Simulation summary

r2SCAN predicts that ZrTiAu (space group I4mm) has a unit-cell volume (Z = 2) of 114.1 Å³. PBE+U predicts that MnFeV4O12 (space group C2) has a unit cell volume (Z = 2) of 530.6 Å³.